First-principles data

With r2SCAN+U, we obtain for BaCrF5 (space group C2/c) a V_zz at the Ba nucleus of -4.09 ×10²¹ V/m², a barium electric field gradient (EFG) asymmetry parameter of 0.83, a magnitude of the Ba quadrupole coupling constant of 23.3 MHz, a maximum barium nuclear quadrupole resonance (NQR) frequency of 12.9 MHz, a V_zz at the Cr nucleus of 7.09 ×10²¹ V/m² and a chromium electric field gradient (EFG) asymmetry parameter of 0.78.

Calculations on Na2TlAg3Br6 (space group C2/m) with r2SCAN+rVV10 yield a V_zz at the Na nucleus of -0.122 ×10²¹ V/m², a sodium electric field gradient (EFG) asymmetry parameter of 0.94, a magnitude of the Na quadrupole coupling constant of 0.306 MHz, a maximum sodium nuclear quadrupole resonance (NQR) frequency of 0.174 MHz, a V_zz at the Tl nucleus of 2.98 ×10²¹ V/m² and a thallium electric field gradient (EFG) asymmetry parameter of 0.29.

Calculations on C (space group P6/mmm) with r2SCAN+rVV10 yield a V_zz at the C nucleus of 2.50 ×10²¹ V/m² and a carbon electric field gradient (EFG) asymmetry parameter of 0.00.

With r2SCAN, we obtain for La₂Rh₂Zn (space group Immm) a V_zz at the Zn nucleus of 9.82 ×10²¹ V/m², a zinc electric field gradient (EFG) asymmetry parameter of 0.43, a magnitude of the Zn quadrupole coupling constant of 29.0 MHz and a maximum zinc nuclear quadrupole resonance (NQR) frequency of 8.40 MHz.

With r2SCAN, we obtain for Ni₃PdGe₄ (space group Pm) a V_zz at the Pd nucleus of 3.26 ×10²¹ V/m², a palladium electric field gradient (EFG) asymmetry parameter of 0.54, a magnitude of the Pd quadrupole coupling constant of 52.0 MHz and a maximum palladium nuclear quadrupole resonance (NQR) frequency of 14.8 MHz.

Calculations on Y3Mg3Pt2Ag (space group P-62m) with r2SCAN yield a V_zz at the Y nucleus of 4.85 ×10²¹ V/m², an yttrium electric field gradient (EFG) asymmetry parameter of 0.37, a V_zz at the Mg nucleus of 0.28 ×10²¹ V/m², a magnesium electric field gradient (EFG) asymmetry parameter of 0.61, a magnitude of the Mg quadrupole coupling constant of 1.34 MHz and a maximum magnesium nuclear quadrupole resonance (NQR) frequency of 0.378 MHz.

Calculations on SrLaCoO4 (space group Cmcm) with r2SCAN+U yield a V_zz at the Sr nucleus of -2.35 ×10²¹ V/m², a strontium electric field gradient (EFG) asymmetry parameter of 0.28, a magnitude of the Sr quadrupole coupling constant of 17.3 MHz, a maximum strontium nuclear quadrupole resonance (NQR) frequency of 2.87 MHz, a V_zz at the La nucleus of -7.88 ×10²¹ V/m² and a lanthanum electric field gradient (EFG) asymmetry parameter of 0.26.

Calculations on La2Ni16Al (space group R3m) with r2SCAN yield a V_zz at the Al nucleus of 0.11 ×10²¹ V/m², an aluminum electric field gradient (EFG) asymmetry parameter of 0.00, a magnitude of the Al quadrupole coupling constant of 0.401 MHz and a maximum aluminum nuclear quadrupole resonance (NQR) frequency of 0.120 MHz.

Calculations on Sr₂BiRhO₆ (space group C2/m) with r2SCAN yield a V_zz at the Sr nucleus of -5.27 ×10²¹ V/m², a strontium electric field gradient (EFG) asymmetry parameter of 0.61, a magnitude of the Sr quadrupole coupling constant of 38.9 MHz, a maximum strontium nuclear quadrupole resonance (NQR) frequency of 6.28 MHz, a V_zz at the Bi nucleus of -1.08 ×10²¹ V/m² and a bismuth electric field gradient (EFG) asymmetry parameter of 0.79.

With r2SCAN+rVV10, we obtain for La2SbP (space group R-3m) a V_zz at the La nucleus of 0.64 ×10²¹ V/m², a lanthanum electric field gradient (EFG) asymmetry parameter of 0.00, a magnitude of the La quadrupole coupling constant of 3.17 MHz, a maximum lanthanum nuclear quadrupole resonance (NQR) frequency of 0.680 MHz, a V_zz at the Sb nucleus of -0.20 ×10²¹ V/m² and an antimony electric field gradient (EFG) asymmetry parameter of 0.00.

With r2SCAN, we obtain for Cs₈Ag₂HgO (space group P1̄) a V_zz at the Ag nucleus of -6.19 ×10²¹ V/m² and a silver electric field gradient (EFG) asymmetry parameter of 0.33.

Calculations on Li₂BeSiS₄ (space group I4̄) with r2SCAN yield a V_zz at the Be nucleus of 0.016 ×10²¹ V/m², a beryllium electric field gradient (EFG) asymmetry parameter of 0.00, a magnitude of the Be quadrupole coupling constant of 0.021 MHz, a maximum beryllium nuclear quadrupole resonance (NQR) frequency of 0.010 MHz, a V_zz at the Si nucleus of 0.158 ×10²¹ V/m² and a silicon electric field gradient (EFG) asymmetry parameter of 0.00.